First-principles data

crystal & symmetry & case & functional & result \\
\hline
trigonal Pt₅Se₆Te₄ & P3m1, No. 156 & at 1.5 GPa & r2SCAN+D3(BJ) & minimum optical phonon frequency ω_min at the Γ point (imaginary modes negative) 24.88 1/cm \\
trigonal GeTe₂ & P-3m1, No. 164 & - & LDA & minimum optical phonon frequency ω_min at the Γ point (imaginary modes negative) 111.5 1/cm \\
tetragonal AuInTe₂ & I-42d, No. 122 & - & r2SCAN & minimum optical phonon frequency ω_min at the Γ point (imaginary modes negative) 15.76 1/cm \\
rhombohedral Mg₂STe & R3m, No. 160 & - & r2SCAN & minimum optical phonon frequency ω_min at the Γ point (imaginary modes negative) 64.74 1/cm; direction-averaged lattice contribution to the thermal conductivity at 300 K 11.74 W/(m·K); κ_L perpendicular to c at 300 K 13.20 W/(m·K); phonon thermal conductivity along the c-axis at 300 K 8.824 W/(m·K); Tr(κ_L)/3 at 300 K with zero isotopic mass variance 12.42 W/(m·K) \\
monoclinic BeZn₄Se₂Te₃ & Cm, No. 8 & at 3 GPa & r2SCAN & minimum optical phonon frequency ω_min at the Γ point (imaginary modes negative) 46.85 1/cm; average electronic part of the relative permittivity 7.167; orientationally averaged refractive index in the long-wavelength limit 2.677 \\
tetragonal YTi₂Fe₃ & P4/mmm, No. 123 & - & PET-OMat-S (machine-learned potential) & minimum optical phonon frequency ω_min at the Γ point (imaginary modes negative) 80.57 1/cm \\
NOCl & P21/c & at 4 GPa & r2SCAN+D3(BJ) & minimum optical phonon frequency ω_min at the Γ point (imaginary modes negative) 57.92 1/cm \\
tetragonal BaPbW₂O₈ & I-4m2, No. 119 & - & r2SCAN & minimum optical phonon frequency ω_min at the Γ point (imaginary modes negative) 18.58 1/cm \\
α-B & - & - & PET-OMat-S (machine-learned potential) & minimum optical phonon frequency ω_min at the Γ point (imaginary modes negative) 505.0 1/cm \\
hexagonal MnO & P6₃mc, No. 186 & same cell size and shape as CdO & PBEsol & minimum optical phonon frequency ω_min at the Γ point (imaginary modes negative) 100.2 1/cm \\
orthorhombic V₆Mo₃ZnRu₂ & Immm, No. 71 & - & MACE-MPA-0 (machine-learned potential) & minimum optical phonon frequency ω_min at the Γ point (imaginary modes negative) 131.0 1/cm \\
HfSnPtSe6 & R3 & +2.4% biaxial strain in the (0001) plane & HSE06+D3(BJ) & minimum optical phonon frequency ω_min at the Γ point (imaginary modes negative) 39.98 1/cm \\
hexagonal Zr₃Sn & P6₃/mmc, No. 194 & - & PBEsol & minimum optical phonon frequency ω_min at the Γ point (imaginary modes negative) 46.89 1/cm \\
cubic VCr₂ & Fd-3m, No. 227 & - & HSE06 & minimum optical phonon frequency ω_min at the Γ point (imaginary modes negative) 214.4 1/cm \\
cubic Rb₂NaCaF₆ & Fm-3m, No. 225 & - & PBEsol & minimum optical phonon frequency ω_min at the Γ point (imaginary modes negative) -52.26 1/cm \\
orthorhombic CN & Pnnm, No. 58 & +1% strain along [010], no Poisson relaxation & HSE06 & minimum optical phonon frequency ω_min at the Γ point (imaginary modes negative) 299.4 1/cm \\
rhombohedral In₄SSe₃Te₂ & R3m, No. 160 & - & r2SCAN+D3(BJ) & minimum optical phonon frequency ω_min at the Γ point (imaginary modes negative) -62.26 1/cm \\
tetragonal GeSi₄ & I-4m2, No. 119 & at 1.5 GPa & PBEsol & minimum optical phonon frequency ω_min at the Γ point (imaginary modes negative) 80.86 1/cm \\
monoclinic CsRb₂Ir₃S₆ & Cm, No. 8 & biaxially strained by +1% in the (001) plane & r2SCAN & minimum optical phonon frequency ω_min at the Γ point (imaginary modes negative) 71.52 1/cm \\
1T-Li₂NiO₂ & - & - & CHGNet 0.3.0 (machine-learned potential) & minimum optical phonon frequency ω_min at the Γ point (imaginary modes negative) 217.1 1/cm \\
tetragonal LaY₄ & I4/m, No. 87 & - & PBEsol & minimum optical phonon frequency ω_min at the Γ point (imaginary modes negative) 72.19 1/cm \\
rock-salt ZrC & Fm-3m, No. 225 & biaxially strained by +1.5% in the (110) plane & LDA & minimum optical phonon frequency ω_min at the Γ point (imaginary modes negative) 414.7 1/cm \\
rhombohedral Ag₂GeTeO₆ & R3, No. 146 & same cell size and shape as Ag₂SiTeO₆ & PBEsol & minimum optical phonon frequency ω_min at the Γ point (imaginary modes negative) 79.75 1/cm \\
rhombohedral InSnO₂ & R-3m, No. 166 & - & SevenNet-0 (machine-learned potential) & minimum optical phonon frequency ω_min at the Γ point (imaginary modes negative) 28.31 1/cm \\